Computed values

## La2Fe14C in P4_2/mnm, no. 136
r²SCAN results
states at the Fermi level: 0.57 per eV per atom

## V4CN in P-3m1, no. 164
GGA-PBEsol results
resistivity times mean free path, ρλ (in the basal plane): 10.71 10⁻¹⁶ Ω m²
resistivity times mean free path, ρλ (along c): 10.58 10⁻¹⁶ Ω m²
Poisson's ratio (Hill average): 0.266
longitudinal speed of sound in a polycrystal: 8.342 km/s
transverse speed of sound in a polycrystal: 4.712 km/s
elastic Debye temperature: 714.4 K

## BaMg11 in I41/amd, (001) surface
r²SCAN results
surface energy: 0.77 J/m2

## zinc blende indium nitride, Si at the N position, atomic chemical potentials pinned by the products of host decomposition
r2SCAN with HSE06 band edges results
remark: further charges may be stable
formation energy with Fermi level at valence band top (charge 0): 3.48 eV

## TiCoIrSn in I-4m2, no. 119
SevenNet-0 (machine-learned potential) results
remark: doubtful: it relaxed to a cell whose proportions differ from the given one's by over 8%
formation energy: -0.49 eV/atom

## trirutile zinc antimonate, mobile electrons
HSE06 + spin-orbit coupling results
highest power factor over relaxation time (300 K): 2.1 ×10¹⁰ W/(m K² s)
highest power factor over relaxation time (600 K): 5.9 ×10¹⁰ W/(m K² s)
highest power factor over relaxation time (900 K): 11 ×10¹⁰ W/(m K² s)

## Rb3Y2ScTe6 in C2/m, no. 12
r²SCAN results
r2SCAN gap without the coupling: 1.46 eV

## Ba4AgAuO6 in Cmcm, no. 63, Sr at the Ag position
r2SCAN with HSE06 band edges results
unpaired electrons (charge +1): 0.00
unpaired electrons (charge 0): 1
unpaired electrons (charge -1): 0.00

## ZrSn2S3Se3 in P3m1
PET-OMAD-S+D3(BJ) (machine-learned potential) results
lowest optical phonon at the zone centre (negative if imaginary): 28.80 cm⁻¹

## ScBN2(11-20) surface in P3m1, no. 156, 9.1 Å thick film
DFT-LDA results
surface ionization energy: 2.95 eV

## KSbTe2S6 in R3
r2SCAN+rVV10 results
quadrupole coupling size (Sb): 143 MHz
highest NQR line (Sb): 43.0 MHz

## LiCaCoF6 in C2/c, no. 15
r2SCAN+U results
electrons per atom (filled shells, Co 3d): 6.6
band centre from the valence band top (filled shells, Co 3d): -4.29 eV
electrons per atom (filled shells, F 2p): 5.7
band centre from the valence band top (filled shells, F 2p): -2.05 eV

## Cs2PuO2F4 in C2/m, no. 12
r²SCAN results
magnetisation: 0.13 T

## AgSnSbS4 in Imma, no. 74
r2SCAN + spin-orbit coupling results
remark: The undoped crystal's own electrons and holes change the coefficient by 10 μV/K or more up to 10²⁰ per cm³ at 300 K, up to 10²⁰ at 600 K and up to 10²¹ at 900 K, and the second set's often at heavier doping and lower temperature too. Those values, of which some even have their sign reversed, hang on the gap, and on giving electrons and holes the same relaxation time. r2SCAN usually makes a gap too narrow. HSE06 gives these bands a gap of 0.43 eV
undoped Seebeck coefficient (a, 300 K): -128 μV/K
undoped Seebeck coefficient (a, 600 K): -102 μV/K
undoped Seebeck coefficient (a, 900 K): -94 μV/K
undoped Seebeck coefficient (b, 300 K): -85 μV/K
undoped Seebeck coefficient (b, 600 K): -62 μV/K
undoped Seebeck coefficient (b, 900 K): -59 μV/K

## Sr3AgF7 in Cmcm, no. 63
r²SCAN results
energy above hull: 108 meV/atom
cohesive energy: 4.88 eV/atom
density: 4.55 g/cm³

## W2RuCo5 in Amm2, no. 38, under uniaxial strain of +3% in the [010] direction, other dimensions fixed
r²SCAN results
mean distance to the nearest neighbour: 2.518 Å
shortest distance from W to its first shell of neighbours: 2.515 Å
longest distance from W to its first shell of neighbours: 2.670 Å